| formula | space group | functional | result |
|---|---|---|---|
| Sc6PtGe2Se3 | C2/m | r2SCAN | E_above_hull 88 meV per atom; E_coh 5.18 eV per atom; electronic DOS g(E_F) 0.44 per eV per atom; γ_bare 12.5 mJ/(mol K²); mass density 5.64 g/cm³; heat of formation with spin-orbit effects included -1.412 eV per atom |
| CoZn3 | I4/mmm | r2SCAN | E_above_hull 39 meV per atom; E_coh 2.31 eV per atom; electronic DOS g(E_F) 0.14 per eV per atom; γ_bare 1.28 mJ/(mol K²); mass density 8.37 g/cm³ |
| La3InGe | Fmmm | r2SCAN | E_above_hull 49 meV per atom; E_coh 4.31 eV per atom; electronic DOS g(E_F) 0.67 per eV per atom; γ_bare 7.85 mJ/(mol K²); mass density 6.64 g/cm³ |
| Fe4Ni15Zn | P4/mmm | r2SCAN | E_above_hull 0.0 meV per atom; E_coh 4.63 eV per atom; electronic DOS g(E_F) 0.51 per eV per atom; γ_bare 24.0 mJ/(mol K²); mass density 8.94 g/cm³ |
| ZnPt2AuO6 | Cmmm | r2SCAN | E_above_hull 72 meV per atom; E_coh 4.00 eV per atom; electronic DOS g(E_F) 0.25 per eV per atom; γ_bare 5.9 mJ/(mol K²); mass density 10.69 g/cm³; heat of formation with spin-orbit effects included -0.689 eV per atom |
| Cs3Na2CuF9 | P-3m1 | r2SCAN | E_above_hull 28 meV per atom; E_coh 3.56 eV per atom; electronic DOS g(E_F) 0.66 per eV per atom; γ_bare 23.4 mJ/(mol K²); mass density 4.50 g/cm³ |
| CaLa3Ir | P-1 | r2SCAN | E_above_hull 32 meV per atom; E_coh 4.60 eV per atom; electronic DOS g(E_F) 1.00 per eV per atom; γ_bare 11.80 mJ/(mol K²); mass density 5.89 g/cm³; heat of formation with spin-orbit effects included -0.382 eV per atom |
| Ba2Sr6Cu3Co5O24 | P2 | r2SCAN+U | E_above_hull 120 meV per atom; electronic DOS g(E_F) 0.40 per eV per atom; γ_bare 37.6 mJ/(mol K²); mass density 5.99 g/cm³ |